Computed values

| crystal | method | ΔHf [eV atom⁻¹] |
|---|---|---|
| SnCoNb half-Heusler | r²SCAN | -0.30 |